First-principles data

orthorhombic indium sulfide (InS) [Pnnm], -0.5% biaxial strain in the (001) plane by DFT-r2SCAN => longest distance from S to its first shell of neighbours 2.559 Å, strain normal to the (001) plane 0.189 %